Sc2Ni3IrSi4 in P-4m2, No. 115; r2SCAN meta-GGA; states at the Fermi level per eV per atom of its element (Sc 3d): 0.63; states at the Fermi level per eV per atom of its element (Ni 3d): 0.28; states at the Fermi level per eV per atom of its element (Ir 5d): 0.37; states at the Fermi level per eV per atom of its element (Si 3p): 0.21
(ClOF3)(ClF3) in P212121; r²SCAN+rVV10; formation energy: -0.64 eV per atom